Simulation summary

[r2SCAN] amorphous B49N30Si14O7 at 2.915 g/cm³ (remark: a learned potential made the glass): static dielectric constant = 11.8
[r2SCAN] amorphous 51ZrO2-32SiO2-17HfO2 (mol%) (remark: a learned potential made the glass): static dielectric constant = 14.7
[r2SCAN] amorphous 21.2Al2O3-32.9TiO2-15.8B2O3-30.1SiO2 (mol%) (remark: a learned potential made the glass): static dielectric constant = 7.127
[r2SCAN] amorphous Si54Y40B6 oxide (remark: a learned potential made the glass): static dielectric constant = 9.66
[r2SCAN] a-Si0.61Mg0.18B0.12Al0.09O0.894N0.548 (remark: a learned potential made the glass): static dielectric constant = 6.739
[r2SCAN] amorphous 58.2SnO2-24.1In2O3-17.7Ga2O3 (mol%) (remark: a learned potential made the glass): static dielectric constant = 13.669
[r2SCAN] amorphous Si68Li21Y11 oxide (remark: a learned potential made the glass): static dielectric constant = 6.152
[r2SCAN] amorphous La2Si2O7 (remark: a learned potential made the glass): static dielectric constant = 13.55, electronic dielectric constant = 3.26
[r2SCAN] amorphous 84Ta2O5-10Al2O3-6Nb2O5 (mol%) (remark: a learned potential made the glass): static dielectric constant = 17.940
[r2SCAN] a-Ge37Si18Se45 (remark: a learned potential made the glass): static dielectric constant = 13.551
[r2SCAN] amorphous Ge20Sb19Se33Te28 (remark: a learned potential made the glass): static dielectric constant = 24.5
[r2SCAN] amorphous 60Ga2O3-40ZnO (mol%) (remark: a learned potential made the glass): static dielectric constant = 11.534